Compound, Space group, System, Theory, Remark, Result
AsPO4, Pnma, -, r2SCAN+rVV10, -, energy above the convex hull 0.0 meV/atom; atomization energy per atom 4.92 eV/atom; density ρ 3.79 g/cm3
Nd2BiN, No. 129, -, r2SCAN+rVV10, "metallic, and in good metals electrons carry most of the heat", Pugh ratio (K/G) 2.62; longitudinal speed of sound 3.57 km s⁻¹; transverse wave speed c_T 1.80 km s⁻¹; mean sound velocity v_m 2.02 km s⁻¹; Debye characteristic temperature 203 K; κ_min 0.46 W/m-K
Mg2PdO4, No. 74, at a temperature of 600 K, r2SCAN, -, lattice thermal conductivity κ_L in the a direction 14 W/m-K; lattice thermal conductivity along the b axis 23 W/m-K; κ_ph ∥ c 13 W/m-K
Tm2Te5, No. 63, -, r2SCAN+rVV10, -, plasma energy ħω_p 5.71 eV; root mean square (RMS) electron velocity on the Fermi surface 15.1 ×10⁵ m/s; interconnect figure of merit ρλ 23.0 ×10⁻¹⁶ Ω m²; minimum plasma frequency 0.16 eV; highest plasma frequency ω_p in any direction 7.03 eV; product of resistivity and electron mean free path along the most favourable axis 15.2 ×10⁻¹⁶ Ω m²
Y6InBiO2, No. 225, +0.5% uniaxial deformation along [110], PBEsol, -, density of electronic states g(E) within roughly 0.2 eV on either side of the Fermi level 0.890 states/eV per atom; E_strain 0.154 meV/atom; uniaxial stress (tension positive) 0.440 GPa
Sr2Y3Sn4, No. 14, -, r2SCAN, -, strontium electric field gradient (V_zz) 2.87 ×10²¹ V/m²; asymmetry parameter η of the Sr EFG tensor 0.22; Sr quadrupolar coupling constant C_Q (absolute value) 21.2 MHz; highest-frequency Sr NQR line 3.52 MHz
VPbO2, No. 166, +2% uniaxial deformation along [11-20], PBEsol, -, lowest Γ-point phonon frequency excluding acoustic modes (imaginary reported as negative) 32.60 cm⁻¹
RbAg2Cl3, No. 71, -, r2SCAN, -, average electron effective mass 0.38 m_e
Cu2CdSnSe3Te, No. 8, (010) plane strained biaxially by -1.5%, BEEF-vdW, -, lowest Γ-point phonon frequency excluding acoustic modes (imaginary reported as negative) 39.87 cm⁻¹
Ba2CaB2S6, No. 12, -, r2SCAN, -, F_vib(50 K) 49 meV/atom; F_vib(100 K) 45 meV/atom; F_vib(200 K) 27 meV/atom; F_vib(298 K) 0.0 meV/atom; F_vib(600 K) -121 meV/atom; F_vib(1000 K) -340 meV/atom
Fe3Al2B2, No. 65, -, r2SCAN, -, modulus of rigidity 123 GPa; modulus of elasticity 298 GPa
LaPdSb(11-24), No. 194, -, r2SCAN+rVV10, -, surface energy σ 1.13 J m-2
KBr(100) with a ZnSb(001) overlayer, -, -, r2SCAN+rVV10 with HSE06 band edges, -, VBO (film relative to the substrate) 2.56 eV; CBO (film relative to the substrate) -2.30 eV
TaNiB2, No. 62, Cu at infinite dilution, r2SCAN, it replaces Ni, dissolution enthalpy under solute-saturated conditions 0.50 eV; relaxation volume ΔV_rel 1.0 Å³ per solute atom
ordered InP0.2As0.8, No. 82, under 3 GPa pressure, HSE12, -, theoretical E_g (direct) 1.092 eV
FeAl2Se3S, P1, -, r2SCAN, -, formation energy -0.88 eV/atom